strontium manganese arsenide (SrMn2As2) [I4/mmm]
functional: DFT (r2SCAN)
volume of the conventional unit cell (Z = 2): 218.3 Å³
volume per atom: 21.83 Å³

Ge2Sb2Se5 [Cm]
functional: DFT-PBEsol
volume of the conventional unit cell (Z = 2): 450.9 Å³